First-principles data

CsEuI2Cl (P4/mbm) by r2SCAN+rVV10 => average electron effective mass 0.56 m_0
W2MoTe2Se4 (P-6m2) by r2SCAN+rVV10 => average electron effective mass 0.50 m_0
Ra2Pt3O8 (C2/m) by r2SCAN => average electron effective mass 3.70 m_0
CsRbGd2S4 (P-6m2) by r2SCAN+rVV10 => average electron effective mass 0.61 m_0
Li2Tl2NpSe4 (C2/m) by r2SCAN+rVV10 => average electron effective mass 7.90 m_0
Hg4SeS3 (Pmn2_1) by HSE06 + SOC => average electron effective mass 0.05 m_0
C12H10O16Tb2 (P-1) by r2SCAN+rVV10 => average electron effective mass 6.90 m_0
CsInIBr (Pm) by r2SCAN+rVV10 => average electron effective mass 0.64 m_0
TaH6C2O2Br3 (P-1) by r2SCAN+rVV10 => average electron effective mass 20.00 m_0
SnGe3Se3Te (Pm), (001) in-plane biaxial strain of +2.4% by LDA => average electron effective mass 0.25 m_0
C14H9IN2 (P-1) by r2SCAN+rVV10 => average electron effective mass 5.60 m_0
BiRhO3 (Cmcm) by r2SCAN => average electron effective mass 0.71 m_0
KCeAlS4 (P21/m) by r2SCAN+rVV10 => average electron effective mass 35.00 m_0
Sn2GeSi7 (R3m) by vdW-DF2 (remark: doubtful: the gap is so narrow that the bands may be inverted) => average electron effective mass 0.18 m_0
Cs2Ba2PuO6 (C2/m) by r2SCAN => average electron effective mass 26.00 m_0
TlBiP2S6 (P21) by r2SCAN => average electron effective mass 2.50 m_0
Nd2Mo4O15 (P-1) by r2SCAN => average electron effective mass 27.00 m_0
C4H4CoN2O6V2 (C2/c) by r2SCAN+rVV10 => average electron effective mass 7.50 m_0
C22H10F6 (P2_1/c) by r2SCAN+rVV10 => average electron effective mass 16.00 m_0
SbOF3 (P-1) by r2SCAN+rVV10 => average electron effective mass 0.71 m_0
Ag2MgGeS2Se2 (Fmm2) by r2SCAN => average electron effective mass 0.17 m_0
LiSrRhF6 (P312) by r2SCAN-L (remark: doubtful) => average electron effective mass 6.78 m_0
ScInAl2N4 (C2/m) by HISS => average electron effective mass 0.54 m_0
BaAu2Se2 (I4_1/amd) by r2SCAN+rVV10 => average electron effective mass 0.38 m_0